First-principles data

Calculations on Co3NiSi8 (Pm-3m, #221) ((110)-plane biaxial strain: +1.5%) with r²SCAN+rVV10 yield an average volume per atom of 13 Å3/atom.
With r²SCAN+rVV10, we obtain for CeY2S5 (Cmcm, #63) an average volume per atom of 29 Å3/atom.
With r2SCAN, we obtain for TiAuGa2 (Cmcm, #63) an average volume per atom of 16 Å3/atom.
With MACE-MPA-0 (machine-learned potential), we obtain for Heusler ZrPd2Al (Fm-3m) an average volume per atom of 17 Å3/atom.
With r2SCAN, we obtain for FeCo2Ir (P4/mmm, #123) an average volume per atom of 12 Å3/atom.
With r²SCAN+rVV10, we obtain for SrInBi2 (P4/nmm, #129) an average volume per atom of 32 Å3/atom.
Calculations on Y4Au3Zn (P4/mmm, #123) ((001)-plane biaxial strain: -2%) with r²SCAN+SOC yield an average volume per atom of 22 Å3/atom.
With MACE-MPA-0 (machine-learned potential), we obtain for MgZn2O3 (Fmmm, #69) an average volume per atom of 10 Å3/atom.